Compound & Symmetry & Case & Functional & Remark & Result \\
\hline
Zr2Ni2Cu2InAl & P-4m2 & - & DFT-r2SCAN & - & real part of the dielectric constant at a wavelength of 633 nm 2.5; dielectric loss factor ε″ at 633 nm wavelength 14 \\
Sr2AuF6 & Cmce & - & DFT-r2SCAN & - & ΔEf -3.17 eV atom⁻¹ \\
Y5GaAl2 & I4/mcm & - & DFT-r2SCAN & metallic, and in good metals electrons carry most of the heat & bulk/shear modulus ratio 1.65; longitudinal sound velocity 4.81 km s⁻¹; transverse wave speed cT 2.79 km s⁻¹; average sound velocity 3.09 km s⁻¹; θD 308 K; minimum lattice thermal conductivity 0.65 W/(m K) \\
orthorhombic BiTi8O7(010) on orthorhombic BaCl2(001) & - & - & r2SCAN+rVV10 & this method failed a lab check: work of separation & W_sep 0.679 J/m2 \\
(10-11) Ta7Ir6 surface & R-3m & 4.5-Å-thick slab & r2SCAN+SOC & doubtful: it includes the strain energy of another functional's geometry & surface formation energy 2.99 J/m2 \\
KZr2(PO4)3 & R-3c & - & DFT-r2SCAN & - & absolute value of the nuclear quadrupole coupling constant of zirconium 7.73 MHz; maximum zirconium nuclear quadrupole resonance (NQR) frequency 2.32 MHz; principal EFG component Vzz at the P site 0.39 ×10²¹ V/m²; P quadrupolar asymmetry parameter ηQ 0.71 \\
Sb2Te3 on WS2 & - & - & HSE06 with r2SCAN's spin-orbit shift & - & calculated band gap of the bottom layer 2.04 eV; calculated band gap of the top layer 0.718 eV \\
BaSc4Ru2Sn & Cmcm & - & r2SCAN+rVV10 & - & magnetization M 0.00 μB per atom \\
(10-10) RuCoNi2 surface & R-3m & 6.6-Å-thick slab & optPBE-vdW & - & workfunction 4.93 eV \\
FeNbO4 & C2/m & - & r2SCAN+U & - & shear modulus of elasticity 61.4 GPa; Young's modulus 165 GPa; Poisson ratio 0.34; crystal density 4.60 g/cm3; bulk modulus B 177 GPa; elastic anisotropy (universal index) 0.62 \\
Ta2PtAl3 & P3m1 & - & vdW-DF-cx & - & D(E) averaged from about 0.2 eV below to about 0.2 eV above EF 0.721 states/eV per atom \\
Sc2MnAlO6 & R3 & - & AM05 & - & D(E) averaged from about 0.2 eV below to about 0.2 eV above EF 0.407 states/eV per atom; spin polarisation near the Fermi level 100 %; largest on-site spin moment 3.582 Bohr magnetons \\
La2IrPt3Ge4 & P-4m2 & - & DFT-r2SCAN & - & spin polarization at EF 4 % \\
AsP3 & Cm & - & r2SCAN+rVV10 & - & mean Bader atomic volume of arsenic 21.1 Å³; mean Bader atomic volume of phosphorus 20.5 Å³ \\
Ta2IrGe2 & P4/mbm & - & DFT-PBEsol & - & D(E) averaged from about 0.2 eV below to about 0.2 eV above EF 0.799 states/eV per atom \\
LiNdTi2O6 & Pmc21 & at 300 K & DFT-r2SCAN & - & percentage ratio of third-order to harmonic forces under classical thermal sampling 14; 100 × τ_4ph⁻¹/τ_total⁻¹ for heat-carrying modes 4; 100 × κC/(κP + κC) 15 \\
PbSnS3 & Pnma & temperature: 600 K & r2SCAN+rVV10 & - & median mean free path of heat-carrying phonons 8.6 nm; median vg of heat-carrying phonons 1.7 km s⁻¹; median lifetime of the phonons responsible for heat conduction 5.0 ps \\
CrO(SeO4) & P-1 & - & DFT-r2SCAN & - & magnetization M 0.00 μB per atom \\
Y4SnN3 & P6_3/mmc & - & DFT-r2SCAN & - & reflectance (λ = 450 nm) 31 %; reflectance (λ = 550 nm) 36 %; reflectance (λ = 633 nm) 42 %; reflectance (λ = 650 nm) 43 % \\
LaMg2Zn & F-43m & - & DFT-r2SCAN & - & average net Bader charge per La atom 0.86 e; average net Bader charge per Mg atom 0.41 e; average net Bader charge per Zn atom -1.68 e \\
Ca2Mg3Zn4 & C2/m & - & DFT-r2SCAN & - & principal EFG component Vzz at the Ca site -0.58 ×10²¹ V/m²; Ca quadrupolar asymmetry parameter ηQ 0.52; absolute value of the nuclear quadrupole coupling constant of calcium 0.574 MHz; maximum calcium nuclear quadrupole resonance (NQR) frequency 0.120 MHz \\
Sr6Pb12(OH)4S15Br2 & Cm & - & vdW-DF3-opt2 & - & exfoliation energy 25.7 meV Å⁻²; depth of the highest occupied state below the vacuum level in an isolated layer 3.67 eV; isolated-layer net areal moment density m/A 0 μB per nm²; calculated Eg(monolayer) − Eg(bulk) -0.32 eV; work function difference ΔΦ between the two faces of a free-standing layer 2.88 eV \\
ScRu2Al10 & Cmcm & - & DFT-r2SCAN & - & number of 3d electrons per scandium atom in filled states 1.9; Sc 3d-band center vs. EF (occupied states) -1.89 eV; number of 4d electrons per ruthenium atom in filled states 7.7; Ru 4d-band center vs. EF (occupied states) -2.83 eV; number of 3p electrons per aluminum atom in filled states 2.1; Al 3p-band center vs. EF (occupied states) -4.02 eV \\
CsBaNp2O7 & P4/mmm & - & DFT-r2SCAN & - & VB effective density of states at room temperature 1.5e+20 per cm³; spacing between the uppermost valence band and the next one of like spin 0.00 eV; absolute energy difference between the majority- and minority-spin VBMs 0.60 eV \\